DFT results

| crystal | space group | method | result |
|---|---|---|---|
| LaBi<sub>2</sub>O<sub>4</sub>Br | P4/mmm | r2SCAN shifted to the HSE06 gap | ordinary index n<sub>o</sub> at 589 nm (E ⊥ c) 2.44; refractive index at 589 nm for light polarized along c 2.27 |
| C11H13ON4Cl | P1 | r2SCAN+rVV10 shifted to the HSE06 gap | 589 nm refractive index along an indicatrix axis inclined at 41° to a 1.56; RI at 589 nm (vibration direction 39° from b) 1.83; RI at 589 nm (43° from the c axis) 2.01 |
| KUI<sub>6</sub> | C2/m | r2SCAN+rVV10 shifted to the HSE06 gap | 589 nm refractive index along an indicatrix axis inclined at 20° to a 2.29; RI at 589 nm (36° from the c axis) 2.48; refractive index n<sub>b</sub> at 589 nm 2.71 |
| LaCeTaN<sub>4</sub> | Cmcm | r2SCAN shifted to the HSE06 gap | a-axis refractive index at 589 nm 3.49; refractive index n<sub>b</sub> at 589 nm 4.20; refractive index at 589 nm for light polarized along c 3.49 |
| Ca<sub>2</sub>MnO<sub>3</sub> | P-3m1 | r2SCAN+U shifted to the HSE06 gap | ordinary index n<sub>o</sub> at 589 nm (E ⊥ c) 1.93; refractive index at 589 nm for light polarized along c 1.92 |
| Ca<sub>4</sub>OCl<sub>6</sub> | P6<sub>3</sub>mc | r2SCAN shifted to the HSE06 gap | ordinary index n<sub>o</sub> at 589 nm (E ⊥ c) 1.80; refractive index at 589 nm for light polarized along c 1.81 |
| RaSn<sub>3</sub>S<sub>4</sub> | Pm | r2SCAN+rVV10 shifted to the HSE06 gap | 589 nm refractive index along an indicatrix axis inclined at 23° to a 3.35; RI at 589 nm (24° from the c axis) 3.53; refractive index n<sub>b</sub> at 589 nm 4.12 |
| Ca<sub>2</sub>SCl<sub>2</sub> | R-3m | r2SCAN+rVV10 shifted to the HSE06 gap | ordinary index n<sub>o</sub> at 589 nm (E ⊥ c) 1.89; refractive index at 589 nm for light polarized along c 1.85 |
| Nd<sub>6</sub>Si<sub>4</sub>S<sub>17</sub> | P-1 | r2SCAN shifted to the HSE06 gap | 589 nm refractive index along an indicatrix axis inclined at 37° to a 2.47; RI at 589 nm (vibration direction 43° from b) 2.51; RI at 589 nm (30° from the c axis) 2.54 |